First-principles data

monoclinic Cu2SiS3 in Cc was studied in r²SCAN, where its r2SCAN electronic dielectric constant equals 7.89.
Within r²SCAN, trigonal ZrGe2O6 in P-31m, trigonal is found to have a r2SCAN electronic dielectric constant of 4.26.